Computed values

CoTi (Pm-3m) / optB86b-vdW / conventional cell volume (Z = 1) 25.74 Å³
trigonal Ge₂Mn₉Si (P3̄m1, trigonal) / r2SCAN meta-GGA / conventional cell volume (12 atoms) 159.1 Å³
rhombohedral AlBHgO₆Sn (R3, rhombohedral) / r2SCAN meta-GGA / conventional cell volume (hexagonal axes, Z = 3) 356.9 Å³
HgI (F-43m) / DFT-LDA / conventional cell volume 331.6 Å³ / number of atoms in the cell 8
tetragonal CaMo₂As₂ (calcium molybdenum arsenide) (I4/mmm, tetragonal) / DFT (PBEsol) / conventional cell volume (10 atoms) 195.1 Å³
monoclinic LiTi₂O₄ (lithium titanium oxide) (P2/m, monoclinic) / r2SCAN+U / conventional cell volume (Z = 4) 300.4 Å³ / volume per atom 10.73 Å³
trigonal Ti-Ta-Fe compound TiTaFe₄ (P3m1, trigonal) / DFT (PBE) / conventional cell volume 154.0 Å³ / number of atoms in the cell 12 / volume per atom 12.83 Å³
MgCu4As2 (P42/mnm) / r2SCAN meta-GGA / conventional cell volume 206.5 Å³ / number of atoms in the cell 14
orthorhombic Sr-Pt-Al compound Sr₂Pt₂Al (Ibam, orthorhombic) / r2SCAN meta-GGA / conventional cell volume 533.2 Å³ / number of atoms in the cell 20
trigonal Al₃As₂Sb (P3m1, trigonal) / SevenNet-l3i5 (machine-learned potential) / conventional cell volume (12 atoms) 308.5 Å³
orthorhombic Nb-Pd compound Nb₉Pd (Cmmm, orthorhombic) / r2SCAN+rVV10 / conventional cell volume (Z = 2) 350.0 Å³
orthorhombic C₃ClSe (Pma2, orthorhombic) / r2SCAN+D4 / conventional cell volume 349.8 Å³ / number of formula units Z 4
orthorhombic AgAuLiTaTe₄ (P222, orthorhombic) / DFT (PBEsol) / conventional cell volume (8 atoms) 251.0 Å³
rhombohedral Sc-Ag-Au-Al compound Sc₄Ag₂AuAl (R3̄m, rhombohedral) / HSEsol+SOC / conventional cell volume (hexagonal axes) 462.3 Å³ / number of formula units Z 3 / volume per atom 19.26 Å³
monoclinic Cs-Li-In-Sn compound Cs₄LiInSn₃ (Cc, monoclinic) / r2SCAN meta-GGA / conventional cell volume (Z = 4) 1605 Å³
hexagonal SSe₂Y₂ (P6̄m2, hexagonal) / DFT (PBE) / conventional cell volume (Z = 1) 150.3 Å³ / volume per atom 30.06 Å³